Within PBE+D3(BJ), Sb2SiO5 [Imm2] is found to have a unit-cell volume of 242.8 Å³ and a number of formula units Z of 2.
Within r²SCAN+rVV10, Cs2PdAs2 [Cmcm] is found to have a cell volume V (Z = 4) of 662.8 Å³.
Ge3N8Si3 [R3] was studied in PET-OMat-S+D3(BJ) (machine-learned potential), where its cell volume V (hexagonal axes) equals 440.3 Å³ and its number of formula units Z equals 3.
Within HSE, BaCl4Eu3H4 [I4mm] is found to have a conventional cell volume of 487.9 Å³, a number of formula units Z of 2 and a volume per atom of 20.33 Å³.
Ir5CuAl4 [P4/mmm] was studied in GGA-PBEsol, where its cell volume V (10 atoms) equals 132.4 Å³ and its volume per atom equals 13.24 Å³.
Within Stillinger-Weber (force field), CdSSeZn [P3m1] is found to have a cell volume V (16 atoms) of 377.5 Å³.
O8Ti5 [P1] was studied in r²SCAN+U, where its unit-cell volume (Z = 3) equals 425.5 Å³.
Within MACE-MPA-0 (machine-learned potential), AuInNiSn [P3m1] is found to have a unit cell volume of 81.42 Å³ and a number of atoms in the cell of 4.
Within r²SCAN, Cr2MnN2 [I4/mmm] is found to have a volume of the conventional unit cell (Z = 2) of 102.4 Å³.
La2SnTe [C2/c] was studied in r²SCAN+rVV10, where its cell volume V (32 atoms) equals 1116 Å³.
Within HSE, Cd3HgS3Se [Cm] is found to have a unit-cell volume of 423.4 Å³, a number of atoms in the cell of 16 and a volume per atom of 26.46 Å³.
Co3Ge2Ni5Si2 [P3m1] was studied in GGA-PBEsol, where its unit cell volume (Z = 1) equals 130.6 Å³.